DFT results

According to PBEsol+DMFT, Ru5Co in P4/mmm has an electronic heat capacity coefficient γ of 23.748 mJ/(mol K²).
According to DFT (r2SCAN), Ti2RhGe2 in C2/m has an energy above hull of 95 meV/atom, a cohesive energy of 5.18 eV/atom, a states at Fermi level of 0.69 per eV per atom, an unenhanced Sommerfeld coefficient of 8.10 mJ/(mol K²) and a density of 7.25 g/cm³.
According to DFT (r2SCAN), Ca3ZnGa3Ge2 in P-62m has an energy above hull of 76 meV/atom, a cohesive energy of 3.21 eV/atom, a states at Fermi level of 0.28 per eV per atom, an unenhanced Sommerfeld coefficient of 5.94 mJ/(mol K²) and a density of 4.80 g/cm³.
At the DFT (r2SCAN) level, CuAl3 in Pm-3n shows a lowest optical phonon at the zone centre (negative if imaginary) of 76.33 cm⁻¹, a mean linear thermal expansion coefficient at 300 K of 23.30 10⁻⁶/K, a mean Grüneisen parameter at 300 K of 2.746, a heat capacity at constant pressure at 300 K of 97.56 J/(mol K) and an entropy at 298.15 K of 132.56 J/(mol K).